[DFT (LDA)] Ge2SSe (#38): cell volume V = 161.5 Å³, number of formula units Z = 2
[DFT-r2SCAN] TaNbAsP (#25): conventional cell volume = 133.2 Å³, number of atoms in the cell = 8, volume per atom = 16.65 Å³
[DFT-r2SCAN] Ba3SiSe3SO (#8): conventional cell volume = 542.0 Å³, number of formula units Z = 2
[PET-OMAD-S (machine-learned potential)] AlVO4 (#216): cell volume V (Z = 4) = 505.8 Å³, volume per atom = 21.07 Å³
[r2SCAN+rVV10] La2Co2GeSi (#99): volume of the unit cell = 120.1 Å³, number of atoms in the cell = 6, volume per atom = 20.02 Å³
[revTPSS] Sr2BN2Br (#166): volume of the unit cell (hexagonal axes, Z = 3) = 394.6 Å³
[DFT-r2SCAN] SrAgF4 (#140): cell volume V = 370.3 Å³, number of formula units Z = 4
[DFT-HSE06] Sn3GeSi (R3m): unit cell volume (hexagonal axes) = 878.9 Å³, number of formula units Z = 6
[MACE-MPA-0 (machine-learned potential)] TiNb3Ir8 (#115): unit cell volume (Z = 1) = 194.3 Å³
[DFT (LDA)] Ni2AuAl (P4/mmm): cell volume V = 49.26 Å³, number of formula units Z = 1
[rVV10] TaNbN (#164): cell volume = 83.74 Å³, number of formula units Z = 2
[DFT-r2SCAN] Ta2WSi (P42/nbc): volume of the conventional unit cell (Z = 8) = 515.5 Å³